- Zr3Cu (space group P4/mmm): HSE06 unit-cell volume (4 atoms) 81.57 Å³
- trigonal Ga1 In2 N3 (space group P3m1): PET-MAD-S 1.6 (machine-learned potential) unit-cell volume (6 atoms) 85.06 Å³
- orthorhombic Al2 In3 N4 Sb1 (space group Imm2): GGA-PBEsol unit-cell volume (20 atoms) 343.3 Å³
- orthorhombic Pd1 Pt1 Rh1 Y1 (space group Pmmm): LDA unit-cell volume (Z = 1) 64.19 Å³
- GaAs (space group P42/mnm): GGA-PBEsol unit-cell volume (8 atoms) 191.5 Å³
- ScGaO3 (space group P63/mmc): HSE06 unit-cell volume 109.8 Å³, number of atoms in the cell 10
- rhombohedral Mo1 S1 Te1 (space group R3m): PET-MAD-S 1.6+D3(BJ) (machine-learned potential) unit-cell volume (hexagonal axes) 186.5 Å³, number of atoms in the cell 9
- orthorhombic Au1 Cu2 Ge1 (space group Cmmm): r²SCAN unit-cell volume 2510 Å³, number of atoms in the cell 160